1. ferroelectric orthorhombic HfO$_{2}$, Ti$_\text{Hf}$–Al$_\text{Hf}$: HSE06 (remark: Al_Hf–Ti_Hf(-8) may not be converged; some electrons of Al_Hf–Ti_Hf(-8) may be the host's own) binding energy for Al$_\text{Hf}$′ + Ti$_\text{Hf}$′′ + 5 e⁻ -> (Al$_\text{Hf}$-Ti$_\text{Hf}$)′′′′′′′′ (> 0 is attractive) 0.31 eV